Computed values

Formula	Symmetry	Case	Method	Remark	Result
Ba2LaTaO6 (barium lanthanum tantalum oxide)	C2/m, No. 12	hole carriers	HSE06 + spin-orbit coupling	-	S at carrier concentration 1e+18 cm⁻³ and T = 300 K 758 μV/K; S at carrier concentration 1e+19 cm⁻³ and T = 300 K 559 μV/K; S at carrier concentration 1e+20 cm⁻³ and T = 300 K 362 μV/K; S at carrier concentration 1e+21 cm⁻³ and T = 300 K 170 μV/K
KTlO2	R-3m	holes	r2SCAN + spin-orbit coupling	The undoped crystal's own electrons and holes change the coefficient by 10 μV/K or more up to 10¹⁸ per cm³ at 900 K, and the second set's often at heavier doping and lower temperature too. Those values hang on the gap, and on giving electrons and holes the same relaxation time. r2SCAN usually makes a gap too narrow. HSE06 gives these bands a gap of 2.04 eV	S at carrier concentration 1e+18 cm⁻³ and T = 300 K 720 μV/K; S at carrier concentration 1e+19 cm⁻³ and T = 300 K 523 μV/K; S at carrier concentration 1e+20 cm⁻³ and T = 300 K 339 μV/K; S at carrier concentration 1e+21 cm⁻³ and T = 300 K 187 μV/K
Ga2GeS	I-42d, No. 122	hole carriers	HSE06 + spin-orbit coupling	-	S at carrier concentration 1e+18 cm⁻³ and T = 300 K 588 μV/K; S at carrier concentration 1e+19 cm⁻³ and T = 300 K 395 μV/K; S at carrier concentration 1e+20 cm⁻³ and T = 300 K 228 μV/K; S at carrier concentration 1e+21 cm⁻³ and T = 300 K 89 μV/K
Ag2HgSiTe4	I-42m, No. 121	hole carriers	r2SCAN + spin-orbit coupling	The undoped crystal's own electrons and holes change the coefficient by 10 μV/K or more up to 10¹⁸ per cm³ at 300 K, up to 10¹⁹ at 600 K and up to 10²⁰ at 900 K, and the second set's often at heavier doping and lower temperature too. Those values, of which some even have their sign reversed, hang on the gap, and on giving electrons and holes the same relaxation time. r2SCAN usually makes a gap too narrow. HSE06 gives these bands a gap of 0.48 eV	S at carrier concentration 1e+18 cm⁻³ and T = 300 K 160 μV/K; S at carrier concentration 1e+19 cm⁻³ and T = 300 K 227 μV/K; S at carrier concentration 1e+20 cm⁻³ and T = 300 K 103 μV/K; S at carrier concentration 1e+21 cm⁻³ and T = 300 K 50 μV/K
bismuth oxyselenide	I4/mmm, No. 139	hole carriers	HSE06 + spin-orbit coupling	-	S at carrier concentration 1e+18 cm⁻³ and T = 300 K 609 μV/K; S at carrier concentration 1e+19 cm⁻³ and T = 300 K 411 μV/K; S at carrier concentration 1e+20 cm⁻³ and T = 300 K 216 μV/K; S at carrier concentration 1e+21 cm⁻³ and T = 300 K 79 μV/K
InAsSe3	C2/m, No. 12	electron carriers	r2SCAN + spin-orbit coupling	The undoped crystal's own electrons and holes change the coefficient by 10 μV/K or more up to 10¹⁹ per cm³ at 600 K and up to 10¹⁹ at 900 K, and the second set's often at heavier doping and lower temperature too. Those values hang on the gap, and on giving electrons and holes the same relaxation time. r2SCAN usually makes a gap too narrow. HSE06 gives these bands a gap of 0.87 eV	S at carrier concentration 1e+18 cm⁻³ and T = 300 K -428 μV/K; S at carrier concentration 1e+19 cm⁻³ and T = 300 K -235 μV/K; S at carrier concentration 1e+20 cm⁻³ and T = 300 K -82 μV/K
BiAs2S4	P1	electrons	r2SCAN + spin-orbit coupling	The undoped crystal's own electrons and holes change the coefficient by 10 μV/K or more up to 10¹⁸ per cm³ at 900 K, and the second set's often at heavier doping and lower temperature too. Those values hang on the gap, and on giving electrons and holes the same relaxation time. r2SCAN usually makes a gap too narrow. HSE06 gives these bands a gap of 1.36 eV	S at carrier concentration 1e+18 cm⁻³ and T = 300 K -540 μV/K; S at carrier concentration 1e+19 cm⁻³ and T = 300 K -343 μV/K; S at carrier concentration 1e+20 cm⁻³ and T = 300 K -157 μV/K; S at carrier concentration 1e+21 cm⁻³ and T = 300 K -50 μV/K
silicon carbide	P3m1, No. 156	electron carriers	HSE06 + spin-orbit coupling	-	S at carrier concentration 1e+18 cm⁻³ and T = 300 K -473 μV/K; S at carrier concentration 1e+19 cm⁻³ and T = 300 K -279 μV/K; S at carrier concentration 1e+20 cm⁻³ and T = 300 K -111 μV/K; S at carrier concentration 1e+21 cm⁻³ and T = 300 K -24 μV/K
tantalum nickel selenide	Cmcm, No. 63	electron carriers	r2SCAN + spin-orbit coupling	The undoped crystal's own electrons and holes change the coefficient by 10 μV/K or more up to 10²⁰ per cm³ at 300 K, up to 10²¹ at 600 K and up to 10²¹ at 900 K, and the second set's often at heavier doping and lower temperature too. Those values hang on the overlap, and on giving electrons and holes the same relaxation time. r2SCAN can close a real gap	S at carrier concentration 1e+20 cm⁻³ and T = 300 K -21 μV/K; S at carrier concentration 1e+21 cm⁻³ and T = 300 K -43 μV/K
ScCuSi	Pnma	electrons	r2SCAN + spin-orbit coupling	The undoped crystal's own electrons and holes change the coefficient by 10 μV/K or more up to 10²¹ per cm³ at 300 K, up to 10²¹ at 600 K and up to 10²¹ at 900 K, and the second set's often at heavier doping and lower temperature too. Those values, of which some even have their sign reversed, hang on the overlap, and on giving electrons and holes the same relaxation time. r2SCAN can close a real gap. HSE06 gives these bands no gap	S at carrier concentration 1e+18 cm⁻³ and T = 300 K 9 μV/K; S at carrier concentration 1e+19 cm⁻³ and T = 300 K 9 μV/K; S at carrier concentration 1e+20 cm⁻³ and T = 300 K 8 μV/K; S at carrier concentration 1e+21 cm⁻³ and T = 300 K -1 μV/K
B2S2O9	C2, No. 5	electron carriers	HSE06 + spin-orbit coupling	-	S at carrier concentration 1e+18 cm⁻³ and T = 300 K -433 μV/K; S at carrier concentration 1e+19 cm⁻³ and T = 300 K -240 μV/K; S at carrier concentration 1e+20 cm⁻³ and T = 300 K -84 μV/K; S at carrier concentration 1e+21 cm⁻³ and T = 300 K -15 μV/K
GaTaO4	Cmmm	holes	r2SCAN + spin-orbit coupling	-	S at carrier concentration 1e+18 cm⁻³ and T = 300 K 568 μV/K; S at carrier concentration 1e+19 cm⁻³ and T = 300 K 371 μV/K; S at carrier concentration 1e+20 cm⁻³ and T = 300 K 184 μV/K; S at carrier concentration 1e+21 cm⁻³ and T = 300 K 57 μV/K